{"formula": "LiSrAlN2", "sg": "P2/m, no. 10", "xc": "HSEsol", "unit cell volume (Z = 2) [Å³]": 122.8, "volume per atom [Å³]": 12.28}
{"formula": "NaCuS2", "sg": "Pnnm, no. 58", "xc": "r2SCAN", "unit cell volume (Z = 2) [Å³]": 157.5, "volume per atom [Å³]": 19.69}
{"formula": "AgPbBi", "sg": "C2/m", "xc": "PBEsol", "unit cell volume [Å³]": 332.5, "number of atoms in the cell": 12}
{"formula": "NbAu", "sg": "Cmme, no. 67", "xc": "LDA", "volume of the unit cell (Z = 4) [Å³]": 134.9, "volume per atom [Å³]": 16.86}
{"formula": "Cu2AlGaO4", "sg": "P-3m1", "xc": "SevenNet-l3i5 (machine-learned potential)", "unit-cell volume [Å³]": 86.17, "number of atoms in the cell": 8}
{"formula": "La4Y2Ge3Se3", "sg": "C2/m, no. 12", "xc": "r2SCAN", "cell volume (Z = 2) [Å³]": 684.2, "volume per atom [Å³]": 28.51}
{"formula": "LiYPdSi", "sg": "F-43m, no. 216", "xc": "BEEF-vdW", "unit cell volume [Å³]": 270.7, "number of formula units Z": 4}
{"formula": "CoSi", "sg": "R-3m, no. 166", "xc": "PET-OMat-S (machine-learned potential)", "unit-cell volume (hexagonal axes, Z = 3) [Å³]": 64.80}
{"formula": "Cs2AuCuTeSe", "sg": "P1, no. 1", "xc": "vdW-DF-cx", "unit cell volume (6 atoms) [Å³]": 234.4}
{"formula": "HfTa2Nb2", "sg": "P-1", "xc": "PET-OMAD-S (machine-learned potential)", "unit cell volume (5 atoms) [Å³]": 91.27}
{"formula": "MgScNi", "sg": "P4/mmm, no. 123", "xc": "r2SCAN", "volume of the unit cell (Z = 2) [Å³]": 105.8, "volume per atom [Å³]": 17.64}
{"formula": "Ag8SF6", "sg": "R-3, no. 148", "xc": "r²SCAN+rVV10", "conventional cell volume (hexagonal axes) [Å³]": 701.0, "number of formula units Z": 3}
{"formula": "ordered FeTe0.5Se0.5", "sg": "P4mm, no. 99", "xc": "rVV10", "remark": "not the ground state", "cell volume V (4 atoms) [Å³]": 82.18}
{"formula": "HfAgZn", "sg": "P-6m2", "xc": "LDA", "unit cell volume [Å³]": 49.11, "number of atoms in the cell": 3}
{"formula": "Sc2Zr3IrPt2", "sg": "Ama2, no. 40", "xc": "r2SCAN", "volume of the unit cell [Å³]": 625.6, "number of atoms in the cell": 32}
{"formula": "Ti2RuCu", "sg": "P21/m, no. 11", "xc": "PET-OMat-S (machine-learned potential)", "volume of the unit cell [Å³]": 119.0, "number of formula units Z": 2}
{"formula": "TaNbW6S12Se4", "sg": "Imm2, no. 44", "xc": "rVV10", "cell volume V [Å³]": 940.3, "number of atoms in the cell": 48}
{"formula": "CsLuF4", "sg": "P-3m1, no. 164", "xc": "HSE06", "volume of the unit cell (12 atoms) [Å³]": 217.4}
{"formula": "CdIn5", "sg": "P4/mmm", "xc": "PBEsol", "cell volume V (Z = 1) [Å³]": 148.7}
{"formula": "wurtzite AlN", "sg": "P63mc", "xc": "LDA", "unit-cell volume [Å³]": 40.84, "number of formula units Z": 2}
{"formula": "Sr2LaAlO5", "sg": "Fmmm", "xc": "HSE06", "unit cell volume [Å³]": 1030, "number of atoms in the cell": 72}
{"formula": "SbVSe4", "sg": "P-6m2, no. 187", "xc": "PBE+D3(BJ)", "cell volume [Å³]": 133.8, "number of formula units Z": 1}
{"formula": "zinc-blende HgTe", "xc": "rev-vdW-DF2", "cell volume (8 atoms) [Å³]": 296.6}
{"formula": "Li3Zr3Rh3Sn2Si", "sg": "Imm2, no. 44", "xc": "r²SCAN+rVV10", "unit-cell volume (Z = 2) [Å³]": 381.1, "volume per atom [Å³]": 15.88}